Calculated properties

## Al₃Cr₄Nb₂C₃ (space group C2/c, No. 15)
DFT (r2SCAN) results
magnetization M: 0.00 μB/atom

## Cr₃NiMg₂S₈ (space group R3̄m, No. 166), evaluated at temperature T = 600 K
DFT (r2SCAN) results
50% quantile of the κ_L-weighted phonon frequency distribution for a 100 nm grain size: 72 cm^-1
90% quantile of the κ_L-weighted phonon frequency distribution for a 100 nm grain size: 202 cm^-1

## BiAg₃O₃ (space group I4₁, No. 80), N-on-O substitution, Wyck. 8b, frac. coords. 0.04 0.91 0.66
r2SCAN with HSE06 band edges results
ZPL (e⁻ capture at q = 0): 1.52 eV
relaxation energy E_rel (electron capture, initial charge 0): 0.40 eV
⟨ħω⟩ (e⁻ capture, initial q = 0): 36 meV
classical barrier for electron capture by multiphonon emission at a center of charge 0: 0.79 eV
E_em (radiative e⁻ capture, initial charge 0): 1.12 eV
PL FWHM (300 K, electron capture, initial charge 0): 0.36 eV

## Y₅CaN₆ (space group C2/m, No. 12)
DFT (r2SCAN) results
V_zz(Ca): 0.26 ×10²¹ V/m²
Ca quadrupolar asymmetry parameter η_Q: 0.63
Ca quadrupolar coupling magnitude: 0.259 MHz
highest NQR transition frequency for Ca: 0.053 MHz

## Rh₂Ge (space group Pnma, No. 62)
DFT (r2SCAN) results
Drude plasma energy: 3.0 eV
RMS Fermi speed: 0.24 ×10⁶ m/s
density of states at the Fermi level for both spins: 0.81 per eV per atom
total e–ph coupling constant: 0.48
electron–phonon transport coupling constant λ_tr: 0.48
phonon energy at which the cumulative transport electron-phonon coupling reaches half its total: 16 meV

## In₂S₃ (010) surface (space group Cc, No. 9)
DFT (r2SCAN) results
surface energy γ: 0.44 J m⁻²

## calcite-type AlBO₃
r2SCAN+rVV10 results
ΔE_f: -3.02 eV/atom

## glassy Ag₇Sb₂₅Se₆₈
r2SCAN+rVV10 results
remark: a learned potential made the glass; this method failed its lab check; its conductivities tend to be low
AF thermal conductivity at 100 K: 0.157 W/m-K
AF thermal conductivity at 150 K: 0.165 W/m-K
AF thermal conductivity at 200 K: 0.168 W/m-K
AF thermal conductivity at 250 K: 0.170 W/m-K
AF thermal conductivity at 400 K: 0.171 W/m-K
AF thermal conductivity at 500 K: 0.172 W/m-K

## ZnPb₂MgS₄ (space group I4̄, No. 82), at a pressure of 3 GPa
PET-OMAD-S (machine-learned potential) results
volume: 21.6 Å³ per atom

## fergusonite TaTbO₄, Zr-on-Tb substitution
r2SCAN with HSE06 band edges results
number of unpaired electrons outside 4f shells in charge state +1: 0.00
number of unpaired electrons outside 4f shells in charge state 0: 1
number of unpaired electrons outside 4f shells in charge state -1: 0.00

## Ta₃B₄ (space group Immm, No. 71)
DFT (r2SCAN) results
energy below which phonons contribute half of the electrical resistivity at 77 K: 20 meV

## NbZr (space group P4/nmm, No. 129)
DFT (r2SCAN) results
interband ε_2 at 3 eV: 16
interband ε_2 at 5 eV: 13